Within r2SCAN meta-GGA, K$_{2}$Zn$_{3}$Sn$_{2}$Sb$_{6}$ in I$\bar{4}$ is found to have a calculated VBM–CBM gap of 0.5 eV. Na$_{2}$CaHfH$_{8}$ in I$\bar{4}$ was studied in HSE06 hybrid DFT, where its calculated VBM–CBM gap equals 3.5 eV. Within HISS, In4N3As in P3m1 is found to have a calculated VBM–CBM gap of 0.0 eV. Within r2SCAN meta-GGA, CaLaZn in I4mm is found to have a calculated VBM–CBM gap of 0.0 eV. Mg$_{2}$Fe$_{2}$Tc$_{2}$O$_{9}$ in P$\bar{3}$c1 was studied in HSE06 hybrid DFT, where its calculated VBM–CBM gap equals 2.7 eV. Within RS-DDH, Li$_{2}$MnSnSe$_{4}$ in I$\bar{4}$ (-3% biaxial strain in the (001) plane) is found to have a calculated VBM–CBM gap of 2.6 eV. Experiment gives unstrained Li2MnSnSe4 (orthorhombic) a band gap of 2.03 eV. LaHfTaO6 in P212121 was studied in evGW0, where its calculated VBM–CBM gap equals 6.7 eV. Within PBEsol+SOC, MoReIrGe in F$\bar{4}$3m (on the lattice of MoMnIrGe) is found to have a calculated VBM–CBM gap of 0.0 eV. C$_{10}$H$_{11}$NO$_{3}$S in P$\bar{1}$ was studied in HSE06 hybrid DFT, where its calculated VBM–CBM gap equals 3.5 eV. Within HSE06 hybrid DFT, SrSnF$_{6}$ in Fm$\bar{3}$m is found to have a calculated VBM–CBM gap of 8.1 eV. HgCd$_{4}$SSe$_{4}$ in R3m was studied in SOGGA (remark: doubtful: the gap is so narrow that the bands may be crossed or inverted), where its calculated VBM–CBM gap equals 0.1 eV. LaPdBeN in P4/nmm was studied in r2SCAN meta-GGA, where its calculated VBM–CBM gap equals 0.0 eV.